Nd3ZnN (space group Pnma)
functional: r²SCAN
bulk modulus B: 75 GPa

C9H12OS5 (space group P-1)
functional: r2SCAN+rVV10
bulk modulus B: 12 GPa

MgIrRhAl (space group F-43m)
functional: MACE-MPA-0 (machine-learned potential)
bulk modulus B: 173 GPa

Sc2Co5GaB2 (space group P4/mbm)
functional: r²SCAN
bulk modulus B: 186 GPa

Ti2Mn3Al (space group P6_3/mmc)
functional: r²SCAN
bulk modulus B: 78 GPa

Mg3RhPd (space group Cmcm)
functional: r²SCAN
bulk modulus B: 80 GPa

CsAuTe3 (space group C2/c)
functional: r2SCAN+rVV10
bulk modulus B: 18 GPa

La2Ti2O7 (space group C2/m)
functional: MACE-MPA-0 (machine-learned potential)
bulk modulus B: 96 GPa

Pb4Se2TeS (space group Cm)
functional: GGA-PBEsol
bulk modulus B: 52 GPa

SrCaOTe (space group P6_3mc)
functional: HISS
bulk modulus B: 43 GPa

SrSmCuS3 (space group Pnma)
functional: r²SCAN
bulk modulus B: 58 GPa

Ir2CoNiGe8 (space group I4/mmm)
functional: HSE
bulk modulus B: 148 GPa